Crystal	Symmetry	Functional	Result
In6Ga8Sn	R-3	DFT-r2SCAN	mean Bader basin volume (In) 24.8 Å³; mean Bader basin volume (Ga) 22.0 Å³; mean Bader basin volume (Sn) 29.8 Å³
Ti$_8$CN$_2$	C2/m	DFT-r2SCAN	mean Bader basin volume (Ti) 14.0 Å³; mean Bader basin volume (C) 13.9 Å³; mean Bader basin volume (N) 12.1 Å³
La5Rh3Ga2	I213	DFT-r2SCAN	mean Bader basin volume (La) 24.4 Å³; mean Bader basin volume (Rh) 27.1 Å³; mean Bader basin volume (Ga) 22.3 Å³
Na3NpTi2S6	C2/m	DFT-r2SCAN	mean Bader basin volume (Na) 9.1 Å³; mean Bader basin volume (Np) 19.7 Å³; mean Bader basin volume (Ti) 10.2 Å³; mean Bader basin volume (S) 29.2 Å³
Ca$_7$SiN$_6$	Pbcn	DFT-r2SCAN	mean Bader basin volume (Ca) 13.1 Å³; mean Bader basin volume (Si) 3.5 Å³; mean Bader basin volume (N) 19.5 Å³
C14H14INO	P21	r2SCAN+rVV10	mean Bader basin volume (C) 9.4 Å³; mean Bader basin volume (H) 6.3 Å³; mean Bader basin volume (O) 19.0 Å³; mean Bader basin volume (N) 15.5 Å³; mean Bader basin volume (I) 46.7 Å³
ScZr6Rh2	C2/m	DFT-r2SCAN	mean Bader basin volume (Sc) 12.4 Å³; mean Bader basin volume (Zr) 19.9 Å³; mean Bader basin volume (Rh) 26.9 Å³
cesium americium chloride (Cs$_3$Am$_2$Cl$_8$)	P$\bar{1}$	r2SCAN+rVV10	mean Bader basin volume (Cs) 39.3 Å³; mean Bader basin volume (Am) 22.2 Å³; mean Bader basin volume (Cl) 35.7 Å³
calcium lanthanum palladium arsenide (CaLa$_2$Pd$_4$As$_4$)	Pmmm	DFT-r2SCAN	mean Bader basin volume (Ca) 14.1 Å³; mean Bader basin volume (La) 21.5 Å³; mean Bader basin volume (Pd) 20.7 Å³; mean Bader basin volume (As) 22.2 Å³
silver fluoride (Ag$_3$F)	P2$_1$/m	DFT-r2SCAN	mean Bader basin volume (Ag) 17.0 Å³; mean Bader basin volume (F) 11.0 Å³
intermetallic Zr$_5$Rh$_6$Zn	Immm	DFT-r2SCAN	mean Bader basin volume (Zr) 13.1 Å³; mean Bader basin volume (Rh) 20.8 Å³; mean Bader basin volume (Zn) 13.6 Å³
molybdenum zinc silicide (Mo$_6$ZnSi)	Pm$\bar{3}$	DFT-r2SCAN	mean Bader basin volume (Mo) 15.1 Å³; mean Bader basin volume (Zn) 12.3 Å³; mean Bader basin volume (Si) 14.9 Å³
calcium ruthenium oxide (Ca$_2$RuO$_4$)	Cmce	DFT-r2SCAN	mean Bader basin volume (Ca) 11.9 Å³; mean Bader basin volume (Ru) 10.3 Å³; mean Bader basin volume (O) 13.2 Å³
barium uranium zirconium sulfide (BaUZrS$_6$)	P$\bar{3}$1c	r2SCAN+rVV10	mean Bader basin volume (Ba) 28.2 Å³; mean Bader basin volume (U) 17.4 Å³; mean Bader basin volume (Zr) 12.5 Å³; mean Bader basin volume (S) 32.3 Å³
silver fluoride (AgF$_3$)	P6$_1$22	DFT-r2SCAN	mean Bader basin volume (Ag) 13.1 Å³; mean Bader basin volume (F) 14.4 Å³
intermetallic MnPd$_6$Ag$_3$	P2$_1$/m	DFT-r2SCAN	mean Bader basin volume (Mn) 11.3 Å³; mean Bader basin volume (Pd) 16.4 Å³; mean Bader basin volume (Ag) 15.5 Å³
Sc2VPd9	P4/mmm	DFT-r2SCAN	mean Bader basin volume (Sc) 9.9 Å³; mean Bader basin volume (V) 10.2 Å³; mean Bader basin volume (Pd) 17.1 Å³
yttrium tin bismuth telluride (Y$_6$SnBi$_2$Te$_3$)	C2/m	r2SCAN+rVV10	mean Bader basin volume (Y) 17.3 Å³; mean Bader basin volume (Sn) 42.6 Å³; mean Bader basin volume (Bi) 43.4 Å³; mean Bader basin volume (Te) 42.2 Å³
rubidium lead oxide (Rb$_4$PbO$_3$)	Pbca	DFT-r2SCAN	mean Bader basin volume (Rb) 27.2 Å³; mean Bader basin volume (Pb) 33.5 Å³; mean Bader basin volume (O) 19.3 Å³
KTlGeSeS$_2$	P$\bar{1}$	r2SCAN+rVV10	mean Bader basin volume (K) 22.2 Å³; mean Bader basin volume (Tl) 31.0 Å³; mean Bader basin volume (Ge) 13.5 Å³; mean Bader basin volume (Se) 38.5 Å³; mean Bader basin volume (S) 31.9 Å³
sodium sulfide (NaS$_2$)	I$\bar{4}$2d	DFT-r2SCAN	mean Bader basin volume (Na) 9.9 Å³; mean Bader basin volume (S) 28.9 Å³
chromium manganese tin nitride (CrMn$_2$SnN)	P4/mmm	DFT-r2SCAN	mean Bader basin volume (Cr) 11.7 Å³; mean Bader basin volume (Mn) 11.6 Å³; mean Bader basin volume (Sn) 23.9 Å³; mean Bader basin volume (N) 10.6 Å³
LaAsO$_4$	I4$_1$/a	DFT-r2SCAN	mean Bader basin volume (La) 17.7 Å³; mean Bader basin volume (As) 7.1 Å³; mean Bader basin volume (O) 13.8 Å³
CaLaCu2Ga2	P-3m1	DFT-r2SCAN	mean Bader basin volume (Ca) 14.2 Å³; mean Bader basin volume (La) 23.5 Å³; mean Bader basin volume (Cu) 21.4 Å³; mean Bader basin volume (Ga) 24.5 Å³
RbPH$_2$	C2/c	DFT-r2SCAN	mean Bader basin volume (Rb) 30.8 Å³; mean Bader basin volume (P) 35.6 Å³; mean Bader basin volume (H) 12.0 Å³
intermetallic LaIrAl$_4$	Cmcm	DFT-r2SCAN	mean Bader basin volume (La) 22.2 Å³; mean Bader basin volume (Ir) 36.8 Å³; mean Bader basin volume (Al) 14.5 Å³
lanthanum tin chloride (La$_5$Sn$_3$Cl)	P6$_3$/mcm	DFT-r2SCAN	mean Bader basin volume (La) 25.9 Å³; mean Bader basin volume (Sn) 42.5 Å³; mean Bader basin volume (Cl) 24.5 Å³
intermetallic Ca$_3$Ag$_3$Zn$_8$	Immm	DFT-r2SCAN	mean Bader basin volume (Ca) 14.1 Å³; mean Bader basin volume (Ag) 22.2 Å³; mean Bader basin volume (Zn) 19.4 Å³
Ta$_3$MoSeS$_7$	R3m	r2SCAN+rVV10	mean Bader basin volume (Ta) 12.5 Å³; mean Bader basin volume (Mo) 13.4 Å³; mean Bader basin volume (Se) 23.8 Å³; mean Bader basin volume (S) 22.8 Å³
C$_{16}$H$_{10}$N$_4$O$_4$PbS$_2$	P2/c	r2SCAN+rVV10	mean Bader basin volume (Pb) 24.7 Å³; mean Bader basin volume (C) 8.9 Å³; mean Bader basin volume (O) 16.2 Å³; mean Bader basin volume (N) 15.6 Å³; mean Bader basin volume (H) 4.7 Å³; mean Bader basin volume (S) 24.1 Å³
Al$_3$Te$_3$I	Pnma	r2SCAN+rVV10	mean Bader basin volume (Al) 10.1 Å³; mean Bader basin volume (Te) 48.3 Å³; mean Bader basin volume (I) 50.4 Å³
intermetallic WCoPt$_6$	C2/m	DFT-r2SCAN	mean Bader basin volume (W) 12.3 Å³; mean Bader basin volume (Co) 10.2 Å³; mean Bader basin volume (Pt) 16.1 Å³